We ran r2SCAN, harmonic, at constant volume on V5P2N [Pbam] (element: V) and found that its isochoric heat capacity at 298 K from r2SCAN harmonic lattice dynamics is 162.4 J/(mol K).
When NdSc7Hf8N16 [R-3m] (element: Nd) is calculated with r2SCAN, harmonic, at constant volume, the isochoric heat capacity at 298 K from r2SCAN harmonic lattice dynamics is 621 J/(mol K).
We ran r2SCAN, harmonic, at constant volume on RuSi2 [Cmce] and found that its isochoric heat capacity at 298 K from r2SCAN harmonic lattice dynamics is 62.1 J/(mol K).
We ran r2SCAN, harmonic, at constant volume on Sc3TiCo4 [Im-3m] and found that its isochoric heat capacity at 298 K from r2SCAN harmonic lattice dynamics is 184.0 J/(mol K).
We ran r2SCAN, harmonic, at constant volume on FeBe2 [Fd-3m] and found that its isochoric heat capacity at 298 K from r2SCAN harmonic lattice dynamics is 51.3 J/(mol K).
When AgBiF4 [P4/mmm] is calculated with r2SCAN, harmonic, at constant volume, the isochoric heat capacity at 298 K from r2SCAN harmonic lattice dynamics is 138.6 J/(mol K).
We ran r2SCAN+rVV10, harmonic, at constant volume on Sb7(PF6)F34 [P-1] (remark: relaxed again to a volume 10% smaller than its try's) and found that its isochoric heat capacity at 298 K from r2SCAN harmonic lattice dynamics is 941 J/(mol K).
We ran r2SCAN, harmonic, at constant volume on BiScO3 [C2/c] and found that its isochoric heat capacity at 298 K from r2SCAN harmonic lattice dynamics is 101.0 J/(mol K).
When HfTi2N2 [Immm] is calculated with r2SCAN, harmonic, at constant volume, the isochoric heat capacity at 298 K from r2SCAN harmonic lattice dynamics is 95.0 J/(mol K).
We ran r2SCAN+rVV10, harmonic, at constant volume on CsAg3Hg2SnAs4Te2Se10 [C2] (element: Cs) and found that its isochoric heat capacity at 298 K from r2SCAN harmonic lattice dynamics is 552 J/(mol K).
Experiment gives NaH (Fm-3m) a heat capacity of 36.39 J/(mol K) (298 K). We ran r2SCAN+rVV10, harmonic, at constant volume on NaH [Fm-3m] and found that its isochoric heat capacity at 298 K from r2SCAN harmonic lattice dynamics is 33.2 J/(mol K).
When BaSiTeO6 [P312] is calculated with r2SCAN+rVV10, harmonic, at constant volume, the isochoric heat capacity at 298 K from r2SCAN harmonic lattice dynamics is 154.8 J/(mol K).
When Bi2MgSnO6 [P21/c] is calculated with r2SCAN, harmonic, at constant volume, the isochoric heat capacity at 298 K from r2SCAN harmonic lattice dynamics is 205 J/(mol K).
We ran r2SCAN, harmonic, at constant volume on CoNi5Si2 [P4/mmm] and found that its isochoric heat capacity at 298 K from r2SCAN harmonic lattice dynamics is 177.6 J/(mol K).
We ran r2SCAN, harmonic, at constant volume on KTb2CuTe4 [Cmcm] and found that its isochoric heat capacity at 298 K from r2SCAN harmonic lattice dynamics is 195.2 J/(mol K).
When B2 YRh [Pm-3m] is calculated with r2SCAN, harmonic, at constant volume, the isochoric heat capacity at 298 K from r2SCAN harmonic lattice dynamics is 48.2 J/(mol K).
When TiTaAuB [Cmcm] is calculated with r2SCAN, harmonic, at constant volume, the isochoric heat capacity at 298 K from r2SCAN harmonic lattice dynamics is 84.4 J/(mol K).
We ran r2SCAN, harmonic, at constant volume on Ca2HfTiO6 [P21/c] and found that its isochoric heat capacity at 298 K from r2SCAN harmonic lattice dynamics is 197 J/(mol K).
When Sr6CdHf(BO3)6 [R-3] (element: Sr) is calculated with r2SCAN, harmonic, at constant volume, the isochoric heat capacity at 298 K from r2SCAN harmonic lattice dynamics is 547 J/(mol K).
We ran r2SCAN+rVV10, harmonic, at constant volume on Hf12Ti8Be2Ga5Sb9 [P-62m] (element: Sb) and found that its isochoric heat capacity at 298 K from r2SCAN harmonic lattice dynamics is 832 J/(mol K).
We ran r2SCAN+rVV10, harmonic, at constant volume on Ba4Sr12LaAsS16 [I4/m] and found that its isochoric heat capacity at 298 K from r2SCAN harmonic lattice dynamics is 806 J/(mol K).
We ran r2SCAN+rVV10, harmonic, at constant volume on TmScRh2Te2 [P-4m2] (element: Te) and found that its isochoric heat capacity at 298 K from r2SCAN harmonic lattice dynamics is 142.8 J/(mol K).
When Er2Hf2O7 [Fd-3m] is calculated with r2SCAN, harmonic, at constant volume, the isochoric heat capacity at 298 K from r2SCAN harmonic lattice dynamics is 218 J/(mol K).
In the lab, Ag2S (α) shows a heat capacity of 18.8 cal/(mol K) (273 to 448 K). When Ag2S [Cmcm] is calculated with r2SCAN, harmonic, at constant volume (remark: relaxed again to a c axis 8% shorter than its try's), the isochoric heat capacity at 298 K from r2SCAN harmonic lattice dynamics is 71.4 J/(mol K).